Computed values

According to r2SCAN+rVV10, the rhodium(111)/corundum-type alumina(11−20) interface (remark: this method failed a lab check: a work of adhesion's change between two substrates) has an ideal work of separation of 1.78 J m⁻², a work of adhesion (lesser of the work of separation and twice the metal surface energy) of 1.78 J m⁻² and a Young contact angle θ_Y of 110 deg.
According to DFT (PBEsol), A15 GaV3 (space group Pm-3n, no. 223) (under +5.4% shear between [110] and [001]) has a frequency of the lowest Γ-point optical mode (negative values denote imaginary frequencies) of 94.35 cm-1.
According to r2SCAN meta-GGA, a neutral vacant selenium site (VSe) in LiKSe (space group P4/nmm, no. 129) (selenium-rich environment) has a ΔE_f of 5.07 eV.
At the r2SCAN+rVV10 level, SnInCuSe4 (space group I-4, no. 82) shows a K_0 of 37 GPa.
At the r2SCAN+D3(BJ)-ATM level, Zn2SrF6 (space group P-31m, no. 162) (+1% strain applied along the [1-100] axis) shows a mean high-frequency relative permittivity of 2.183 and a n_∞ (orientational average) of 1.477.
According to PET-OMat-S (machine-learned potential), ZnSn2HgTe4 (space group C2/m, no. 12) (remark: without LO-TO splitting) has a highest optical phonon frequency at Γ of 126 cm-1.
According to r2SCAN meta-GGA, CaCuF5 (space group C2/c) has a rigidity modulus of 32.7 GPa, a Young's modulus of 85.5 GPa, a Poisson ratio of 0.31, a density of 3.42 g cm⁻³, a bulk modulus B of 73.5 GPa and a universal anisotropy factor A_U of 4.5.
At the r2SCAN+rVV10 shifted to the HSE06 gap level, C13H11N3O2 (space group Cc, no. 9) shows a long-wavelength index of refraction of 2.12, a high-frequency dielectric constant ε_∞ of 4.51, a real part of the complex refractive index at 589 nm of 2.96, a zero-frequency electronic birefringence Δn(0) of 0.899, a birefringence at 589 nm of 2.140 and a direct optical absorption onset E_onset at 1 μm⁻¹ of 2.19 eV.
According to r2SCAN+rVV10, cubic iron(110) on top of rhombohedral cadmium chloride (0001), fit 2 (remark: this method failed a lab check: work of separation) has an ideal work of separation of 0.702 J m⁻².
According to r2SCAN meta-GGA, the vacancy-hydrogen pair (Vac_Si–H_i) in quartz (SiO2) (space group P3221, no. 154) (remark: v_Si–H_i(-1) may not be converged; the host may rearrange around v_Si(-2)) has a pair binding energy (positive if bound) for Vac_Si (q = -2) + H_i (q = +1) ⇌ (Vac_Si-H_i) (q = -1) of 4.64 eV.
According to HSE06+SOC, BiInNi2Zr2 (space group I-42d, no. 122) has an undoped thermopower at 300 K with ∇T along a of -338 μV K⁻¹, an undoped thermopower at 600 K with ∇T along a of -167 μV K⁻¹, an undoped thermopower at 900 K with ∇T along a of -128 μV K⁻¹, an undoped thermopower at 300 K with ∇T along c of -313 μV K⁻¹, an undoped thermopower at 600 K with ∇T along c of -219 μV K⁻¹ and an undoped thermopower at 900 K with ∇T along c of -188 μV K⁻¹.
At the r2SCAN meta-GGA level, AuScO2 (space group R-3m) shows a volume per atom of 13.8 Å^3/atom.
According to r2SCAN meta-GGA, Cu5IrY6 (space group Cmmm, no. 65) has an Y 4d PDOS per atom integrated over occupied states of 2.2, a centre of gravity of the occupied Y 4d states with respect to the Fermi energy of -2.13 eV, an Ir 5d PDOS per atom integrated over occupied states of 8.1, a centre of gravity of the occupied Ir 5d states with respect to the Fermi energy of -2.60 eV, a Cu 3d PDOS per atom integrated over occupied states of 9.7 and a centre of gravity of the occupied Cu 3d states with respect to the Fermi energy of -3.12 eV.
At the HSE06 hybrid DFT level, Na2Cm2Ti3O10 (space group I4/mmm, no. 139) shows a calculated band-gap energy of 3.53 eV.
At the PBE0 level, Hf on Al's site next to interstitial N in wurtzite AlN (space group P63mc) shows an E(+1/+2) - E_VBM of 1.14 eV, an E(0/+1) - E_VBM of 2.23 eV and an E(−2/0) - E_VBM of 4.74 eV.
According to SevenNet-0 (machine-learned potential), Rh2Nb (space group P63/mmc, no. 194) has a frequency of the lowest Γ-point optical mode (negative values denote imaginary frequencies) of 43.83 cm-1.